Computed values

| Compound | Space group | Case | Theory | Remark | Result | measured |
|---|---|---|---|---|---|---|
| Lu2Si2O7 | P43212 | (001) surface, ending in half a plane of Lu2Si2O2 over O, O, O, O, O, Lu2Si2O2, O, O, O, O, O, Lu2Si2O2, O, O, O, O, O and Lu2Si2O2, from the bulk band edges | DFT-HSE06 | - | surface IP 7.33 eV | - |
| C₁₂H₁₆B₂Mg | P2₁/c | - | r²SCAN+rVV10 | - | effective mass of electrons 5.40 m_e | - |
| triclinic CeP₅O₁₄ | - | - | DFT-HSE06 | - | calculated band gap 4.75 eV | - |
| C₇H₁₁NOS | P1̄ | - | r²SCAN+rVV10 | - | Vzz at the O nucleus -13.0 ×10²¹ V/m²; EFG asymmetry parameter η at the O site 0.53; absolute value of the nuclear quadrupole coupling constant of oxygen 8.05 MHz; highest-frequency O NQR line 2.30 MHz; Vzz at the N nucleus -6.58 ×10²¹ V/m²; EFG asymmetry parameter η at the N site 0.38 | - |
| In1 Li1 Mg1 O3 | Imm2 | - | DFT-r2SCAN | - | calculated band gap 3.30 eV | - |
| As4 Mn6 Sc1 | P6̄m2 | - | DFT-r2SCAN | - | Vzz at the Sc nucleus -0.43 ×10²¹ V/m²; EFG asymmetry parameter η at the Sc site 0.70; absolute value of the nuclear quadrupole coupling constant of scandium 2.30 MHz; highest-frequency Sc NQR line 0.467 MHz | - |
| amorphous Ge25Sb21Se54 | - | - | r²SCAN+rVV10 | a learned potential made the glass | mass per unit volume 4.948 g/cc; Young's modulus 22.639 GPa; average coordination number Z 2.777; average bond length d_avg 2.542 Å; per-atom formation energy -0.148 eV per atom | - |
| Cs3VO(CO3)(O2)2 | Cm | holes | r²SCAN+SOC | The holes are so heavy that they may hop rather than move in bands, which the calculation assumes | largest ratio of power factor to scattering time at 300 K 3.0 ×10¹⁰ W/(m K² s); largest ratio of power factor to scattering time at 600 K 1.8 ×10¹⁰ W/(m K² s); largest ratio of power factor to scattering time at 900 K 1.4 ×10¹⁰ W/(m K² s) | - |
| C₁₀H₁₁ClCuN₄O | P1̄ | - | r²SCAN+rVV10 | - | shortest O–H bond length 0.99 Å; shortest C–H bond length 1.08 Å; shortest C–N bond length 1.29 Å; first-neighbor distance r(N–N) 1.34 Å; shortest Cu–N bond length 1.95 Å; shortest H–Cl bond length 2.09 Å | - |
| Pt1 Sr1 Zn2 | Pnma | - | DFT-r2SCAN | - | real part of the dielectric function at 633 nm -3.4; imaginary part of the relative permittivity at 633 nm 17 | - |
| Pt2 Se6 Ti1 | P3̄m1 | pressurized to 8 GPa | GFN1-xTB (tight binding) | - | lowest zone-center optical phonon frequency (negative if imaginary) -42.50 cm^-1 | - |
| Al2 B1 Ga2 N5 | R3m | - | r²SCAN+rVV10 | - | E_form -1.00 eV per atom | - |
| ThMg27B56 | P6/m | - | DFT-r2SCAN | - | crystal density 3.03 g/cc; atomization energy per atom 4.92 eV per atom; DOS at the Fermi level 0.225 per eV per atom | - |
| Nb1 Pt6 V1 | P4/mmm | - | r²SCAN+SOC | - | μ_orb of V (spins ∥ c) 0.039 μ_B; orbital moment of V for a-axis magnetisation 0.019 μ_B | - |
| Ca1 Cl2 O4 | Ccce | - | r²SCAN+rVV10 | - | energy above hull (E_hull) 232 meV atom⁻¹; atomization energy per atom 3.33 eV per atom; crystal density 2.96 g/cc | Ca1 Cl2 O4 (phase not stated): density = 2.71 g/cm³ (298 K) |
| Fe6 Mn1 P4 | P6̄m2 | - | r²SCAN+SOC | - | MCA constant 0.73 MJ/m³; MCA energy 0.082 meV per magnetic atom; μ₀H_K 1.5 T; magnetic hardness parameter κ 0.79; theoretical maximum energy product 291 kJ/m³; magnetic polarization J (spin only) 1.21 T | - |